Compound  Symmetry  Method  Result
tetragonal cadmium mercury sulfide (CdHgS2)  I-42d  Stillinger-Weber (force field)  volume of the unit cell 399.7 Å³; number of formula units Z 4
hexagonal LuHAt2  P63/mmc  PET-MAD-S 1.6+D3(BJ) (machine-learned potential)  volume of the unit cell 214.7 Å³; number of formula units Z 2
hexagonal strontium phosphide (SrP)  P-6m2  GGA-PBEsol  volume of the unit cell (Z = 2) 110.2 Å³
Au3CuSn4  P-3m1  GGA-PBEsol  volume of the unit cell (Z = 1) 170.9 Å³; volume per atom 21.36 Å³
monoclinic Bi4STe5  Cm  r²SCAN+D3(BJ)  volume of the unit cell (20 atoms) 672.6 Å³
tetragonal Hf2Al intermetallic  I4/mmm  OFR2  volume of the unit cell 118.1 Å³; number of atoms in the cell 6
orthorhombic KNaLa2Ti4O12  Imm2  GGA-PBE  volume of the unit cell 485.4 Å³; number of formula units Z 2; volume per atom 12.13 Å³
tetragonal Ca2Zn3La intermetallic  P4/mmm  LDA  volume of the unit cell (6 atoms) 140.1 Å³
half-Heusler LuPtBi  F-43m  vdW-DF2  volume of the unit cell 326.0 Å³; number of formula units Z 4
hexagonal titanium chromium phosphide (TiCrP)  P-62m  PET-OMat-S (machine-learned potential)  volume of the unit cell 114.8 Å³; number of formula units Z 3; volume per atom 12.76 Å³
BaPt2  Fd-3m  GGA-PBEsol  volume of the unit cell (24 atoms) 491.6 Å³
TiMoGe2  P4mm  r²SCAN  volume of the unit cell 62.05 Å³; number of formula units Z 1; volume per atom 15.51 Å³
orthorhombic Ge7Sn  Amm2  r²SCAN  volume of the unit cell 389.7 Å³; number of formula units Z 2
cubic Y4SbAs3  Pm-3m  r²SCAN+rVV10  volume of the unit cell (8 atoms) 206.5 Å³
rock-salt SrSe  Fm-3m  optB88-vdW  volume of the unit cell (8 atoms) 247.0 Å³
2H-SiC  P63mc  LDA  volume of the unit cell (Z = 2) 40.33 Å³
orthorhombic MnNiSn intermetallic  Cmcm  r²SCAN  volume of the unit cell 184.2 Å³; number of atoms in the cell 12; volume per atom 15.35 Å³
trigonal gadolinium holmium silver oxide (GdHoAg2O4)  P-3m1  r²SCAN  volume of the unit cell (8 atoms) 133.6 Å³
monoclinic KTl2Li3I3Br3  Cm  GGA-PBEsol  volume of the unit cell 716.3 Å³; number of atoms in the cell 24; volume per atom 29.84 Å³
NiAg3  Pm-3m  LDA  volume of the unit cell (Z = 1) 58.17 Å³
trigonal yttrium scandium gallium oxide (YScGa2O6)  P-3m1  CHGNet 0.3.0 (machine-learned potential)  volume of the unit cell (10 atoms) 120.8 Å³
cubic tin silicide (SnSi7)  P-43m  GFN1-xTB (tight binding)  volume of the unit cell 183.7 Å³; number of atoms in the cell 8; volume per atom 22.96 Å³
tetragonal molybdenum monoboride  -  GGA-PBEsol  volume of the unit cell (16 atoms) 162.5 Å³
triclinic barium nickel vanadium fluoride (Ba2Ni2VF12)  P-1  PBE+U  volume of the unit cell 238.2 Å³; number of formula units Z 1; volume per atom 14.01 Å³